First-principles data

Within r²SCAN+rVV10, Sr₃Ni [Cmcm, No. 63] is found to have an average Bader volume per Sr atom of 33.7 Å³ and an average Bader volume per Ni atom of 49.4 Å³.

Within r²SCAN+SOC, Ti₂Si [I4/mcm, No. 140] is found to have a calculated energy band gap of 0.00 eV.

Within r2SCAN, La₂Rh₅Cu₂Sb [P4/mbm, No. 127] is found to have an average Bader volume per La atom of 18.8 Å³, an average Bader volume per Rh atom of 18.3 Å³, an average Bader volume per Cu atom of 11.7 Å³ and an average Bader volume per Sb atom of 20.7 Å³.

Zr6RuBi2 [P-62m] was studied in Eliashberg theory (on r²SCAN's linear response, with PBEsol's spin-orbit correction), where its electronic heat capacity coefficient calculated with r2SCAN, after any correction for spin-orbit interaction equals 39.99 mJ/(mol K²), its superconducting transition temperature from anisotropic Eliashberg theory in r2SCAN, including any correction for spin-orbit coupling equals 7.9 K, its electron-phonon coupling constant λ equals 1.20, its superconducting transition temperature from isotropic Eliashberg theory equals 7.5 K, its superconducting gap variation across the Fermi surface (r2SCAN, SOC-corrected where applicable) equals 53 % and its clean-limit λL (r2SCAN, SOC-corrected where applicable) equals 99 nm.

LaFeN2 [P3121] was studied in PBEsol, where its cell volume per atom equals 13.6 Å³/atom.

Cu₂MoO₅ [C2/m, No. 12] was studied in Meep, on r²SCAN with the gap of HSE06, where its metalens zone efficiency at 532 nm equals 43 %.

A nanosheet of Nb₂CSTe [P3m1, No. 156] (3-layer) was studied in SevenNet-l3i5+D3(BJ) (machine-learned potential), where its cleavage energy equals 0.66 J m⁻².

Within r2SCAN, Bi₄V₂O₁₁ [P-1, No. 2] is found to have a C45 of -6.8 GPa, a C46 of 1.3 GPa and a C56 of -1.7 GPa.

O incorporated on the As sublattice in GaAl₂As₃ [Cc, No. 9] (4a site at (0.37, 0.25, 0.63)) was studied in r²SCAN with HSE06 band edges (remark: further charges may be stable), where its zero-phonon line for hole capture in charge state -1 equals 1.17 eV, its Franck-Condon shift dFC for capture of a hole by a center of charge -1 equals 0.71 eV, its average phonon energy for hole capture in charge state -1 equals 19 meV, its lower bound to the Huang-Rhys S factor for hole capture at a centre in charge state -1 equals 37.7, its classical hole capture barrier (q = -1) equals 0.08 eV and its peak photon energy emitted if hole capture by the -1 charge state is radiative equals 0.46 eV.

NaInSi₂O₆ [C2/c, No. 15] (at a temperature of 600 K) was studied in r2SCAN, where its median group velocity of heat-carrying phonons along the direction of highest thermal conductivity equals 2.7 km/s and its median phonon scattering time for heat-carrying modes in the direction of best heat conduction equals 0.56 ps.

Hole carriers in BaAg₂SnS₄ [I222, No. 23] was studied in HSE06 + SOC, where its peak relaxation-time-normalized power factor at 300 K equals 2.9 ×10¹⁰ W/(m K² s), its peak relaxation-time-normalized power factor at 600 K equals 8.0 ×10¹⁰ W/(m K² s) and its peak relaxation-time-normalized power factor at 900 K equals 14 ×10¹⁰ W/(m K² s).

rhombohedral NaAsF₆ [R-3, No. 148] was studied in r2SCAN, where its electric field gradient (EFG) Vzz at sodium nuclei equals -0.188 ×10²¹ V/m², its EFG asymmetry (Na) equals 0.00, its magnitude of e²qQ/h at the Na site equals 0.472 MHz, its highest pure quadrupole resonance frequency of sodium equals 0.236 MHz, its electric field gradient (EFG) Vzz at arsenic nuclei equals -0.27 ×10²¹ V/m² and its EFG asymmetry (As) equals 0.00.

P63/mmc RhTe(10-10) on P-3m1 HfS2(0001) was studied in r²SCAN+rVV10 (remark: this method failed a lab check: work of separation), where its ideal work of separation (W_sep) equals 0.26 J m⁻².

Cs₂MgH₄ [Pnma, No. 62] was studied in r2SCAN, where its G-modulus equals 8.3 GPa, its elastic modulus (E) equals 20.5 GPa, its Poisson ratio equals 0.23, its crystallographic density Dx equals 2.99 g/cm^3, its bulk modulus −V(∂P/∂V) equals 12.7 GPa and its AU equals 0.04.

GeS₂ [I-42d, No. 122] ((001) plane strained biaxially by +3%, remaining dimensions unchanged) was studied in HISS, where its calculated energy band gap equals 4.43 eV. In the lab, unstrained GeS2 (amorphous) shows an optical gap of 3.2 eV (298 K, approximate).

MoPt₅ (10-10) [P-62m, No. 189] (12.4 Å thick layer) was studied in MEAM (force field), where its E_surf equals 2.31 J m⁻².

Ca₃RhAl₃Si₂ [P-62m, No. 189] was studied in r2SCAN, where its density of states at the Fermi energy equals 0.68 per eV per atom.

Within r²SCAN+U, Y₂VO₅ [C2/c, No. 15] is found to have a formation energy from the elements of -3.40 eV/atom.

Fr₂Rh₃O₄ [Fmmm, No. 69] was studied in r2SCAN, where its unscreened free-carrier plasma energy ħω_p equals 2.77 eV, its smallest principal value of unscreened ħω_p equals 0.03 eV, its lowest plasmon energy ħω_pl equals 2.33 eV, its photon-energy span of the clear window above the plasmon equals 0.90 eV, its αs (opaque sample) equals 64 % and its visible light transmittance of a 10 nm film equals 88 %.

Within r2SCAN, the 193Ir Mössbauer spectrum of V12IrGe3 [Pmmm] is found to have a δIS (Ir, rel. to Ir metal) of 2.55 mm/s.

LaMg₂Pd [Cmcm, No. 63] was studied in r2SCAN, where its interband ε2 at 3 eV equals 7.9 and its interband ε2 at 5 eV equals 6.0.

the cubic Ag (110)/orthorhombic Sb₂Se₃ (101) interface, fit 4 was studied in r²SCAN+rVV10, where its minimum atom–atom distance between film and substrate equals 2.58 Å and its dipole-induced potential shift at the interface equals -0.778 eV.

Ru₂ZrAl [Fm-3m, No. 225] was studied in r2SCAN, where its formation energy from the elements equals -0.74 eV/atom.

Within r2SCAN, Cs₃NaZn₂Cl₈ [P-3m1, No. 164] is found to have an Eg (r2SCAN, no SOC) of 5.33 eV.

Within r2SCAN, LaCoSeO₆ [P312, No. 149] is found to have an ordinary index of refraction no (E ⊥ c) of 2.247 and a refractive index for light polarized along the c axis of 2.030.

Within r²SCAN+rVV10 with HSE06 band edges, Fm-3m NaBr(100) on Fm-3m SnF3(100) is found to have a valence band offset (NaBr relative to SnF₃) of 0.937 eV and a conduction band offset (NaBr relative to SnF₃) of 2.30 eV.

BaSrPtZn [R3m, No. 160] was studied in r²SCAN+rVV10, where its optical absorption per unit volume of a small spherical particle in water between 400 and 700 nm equals 38 μm²/μm³ and its optical absorption per unit volume of a small spherical particle in water between 700 and 1350 nm equals 9.6 μm²/μm³.

Within BEEF-vdW, zinc-blende InP is found to have an a-axis length of 5.981 Å. Measurements on InP (F-43m) find a = 5.87 Å (300 K).

Within HISS, CaCu₂ [Imma, No. 74] is found to have a DOS near EF (about ±0.2 eV) of 0.308 states/eV per atom.

Within r²SCAN + SOC, conduction electrons in SrBiCuOSe₂ [P2₁/m, No. 11] (remark: The undoped crystal's own electrons and holes change the coefficient by 10 μV/K or more up to 10¹⁹ per cm³ at 900 K, and the second set's often at heavier doping and lower temperature too. Those values hang on the gap, and on giving electrons and holes the same relaxation time. r2SCAN usually makes a gap too narrow. HSE06 gives these bands a gap of 1.40 eV) is found to have a thermoelectric power (TEP) at 900 K with doping of 1e+18 per cubic centimetre of -366 μV K⁻¹, a thermoelectric power (TEP) at 900 K with doping of 1e+19 per cubic centimetre of -417 μV K⁻¹, a thermoelectric power (TEP) at 900 K with doping of 1e+20 per cubic centimetre of -235 μV K⁻¹ and a thermoelectric power (TEP) at 900 K with doping of 1e+21 per cubic centimetre of -49 μV K⁻¹.

Sc₅Zr₄Ag [P4/mmm, No. 123] was studied in r2SCAN, where its color coordinate L* equals 78, its a* (CIELAB colour) equals 1, its color parameter b* equals 2 and its CIELAB chroma C* equals 2.

Within r²SCAN + SOC, ZrFe₂BC [Cmcm, No. 63] is found to have an anisotropy constant K of 0.67 MJ/m³ and a MCA energy of 0.11 meV per magnetic atom.